[r²SCAN] tetragonal Mn2Pr2O3Se2 [I4/mmm, tetragonal]: electron density of states mass = 1.1 m_e, effective density of conduction states at 300 K = 3e+19 per cm³, distance to the next conduction band of its spin = 0.96 eV, hole mass = 1.6 m_e, hole density of states mass = 4.0 m_e, effective density of valence states at 300 K = 2e+20 per cm³
[r²SCAN] tetragonal ZnMgSi2As4 [I-4, tetragonal]: elastic constant (C11) = 110 GPa, elastic constant (C12) = 49.5 GPa, elastic constant (C13) = 55.1 GPa, elastic constant (C33) = 98.7 GPa, elastic constant (C44) = 52.6 GPa, elastic constant (C66) = 47.3 GPa
[r²SCAN] tetragonal Au4Ti [I4/m, tetragonal], for T = 300 K (remark: metallic, and in good metals electrons carry most of the heat; the lattice part leaves out scattering by electrons, so may be too high): lattice thermal conductivity (a) = 2.4 W/(m K), lattice thermal conductivity (b) = 2.4 W/(m K), lattice thermal conductivity (c) = 2.6 W/(m K)
[r²SCAN] tetragonal Ga2CuNb [P4/mmm, tetragonal]: shear modulus = 85.3 GPa, Young's modulus = 215 GPa, Poisson ratio = 0.26, density = 8.38 g/cm³, hydrostatic bulk modulus = 152 GPa, universal anisotropy index = 0.04
[r2SCAN+DMFT at 600 K with a fixed double counting, paramagnetic] rhombohedral SnCo8 [R-3, rhombohedral], double counting: fixed, bands: r2scan, kelvin: 600: paramagnet's gap by DMFT = 0.0 eV, paramagnet's largest lasting local moment along one axis by DMFT = 0.94 μB, largest instantaneous local moment along one axis by DMFT = 1.61 μB
[r2SCAN+rVV10] cubic K2TeCl6 [Fm-3m]: electrons per atom (filled shells, K 3p) = 6.0, band centre from the valence band top (filled shells, K 3p) = -12.73 eV, electrons per atom (filled shells, Te 5s) = 2.0, band centre from the valence band top (filled shells, Te 5s) = -10.57 eV, electrons per atom (filled shells, Te 5p) = 2.6, electrons per atom (filled shells, Cl 3p) = 5.5
[GGA-PBEsol] orthorhombic Y4P3Sb [Cmmm, orthorhombic]: lattice constant a = 8.135 Å, lattice constant b = 11.47 Å, lattice constant c = 4.039 Å, density = 5.024 g/cm³, mean distance to the nearest neighbour = 2.823 Å
[r2SCAN+rVV10] triclinic C18H28Cl4N4O10S2Zn [P-1, triclinic]: bulk modulus = 15 GPa
[HSE06 + SOC] orthorhombic SnCu2Te3 [Imm2, orthorhombic], p-type conduction: highest power factor over relaxation time (300 K) = 4.4 ×10¹⁰ W/(m K² s), highest power factor over relaxation time (600 K) = 15 ×10¹⁰ W/(m K² s), highest power factor over relaxation time (900 K) = 30 ×10¹⁰ W/(m K² s)
[r2SCAN+rVV10] SrGaBi2 [P4/nmm]: interband ε2 (0.5 eV) = 16, interband ε2 (0.75 eV) = 9.9, interband ε2 (1 eV) = 9.1, interband ε2 (1.25 eV) = 8.4, interband ε2 (1.5 eV) = 8.1, interband ε2 (2 eV) = 23
[GGA-PBEsol] MgYAuAg [F-43m]: density of states within about 0.2 eV of the Fermi level = 0.627 states/eV per atom, mean Fermi velocity = 5.886 10⁵ m/s, shear modulus (Hill average) = 20.92 GPa, Young's modulus (Hill average) = 58.01 GPa, elastic constant C11 = 109.7 GPa, elastic constant C12 = 73.10 GPa
[r²SCAN] orthorhombic Nb2O5 [Pnma, orthorhombic]: energy above competing phases = 37 meV/atom
[GGA-PBEsol] monoclinic La2Se3 [C2/c, monoclinic]: lowest optical phonon at the zone centre (negative if imaginary) = 52.18 cm⁻¹, mean lattice thermal conductivity at 300 K = 1.960 W/(m K), mean lattice thermal conductivity at 300 K with a single isotope of each element = 1.973 W/(m K)
[r²SCAN] TbVO4 [I41/amd], at 300 K: frequency below which heat is carried (50%) = 64 cm-1, frequency below which heat is carried (90%) = 163 cm-1
[r2SCAN+DMFT at 600 K with a fixed double counting, paramagnetic] orthorhombic PdVGe [Pnma, orthorhombic], double counting: fixed, bands: r2scan, kelvin: 600: paramagnet's gap by DMFT = 0.0 eV, paramagnet's largest lasting local moment along one axis by DMFT = 1.17 μB, largest instantaneous local moment along one axis by DMFT = 2.24 μB
[HSE] monoclinic WVZr4N6 [C2/m, monoclinic] (remark: not the ground state): calculated band gap = 0.0 eV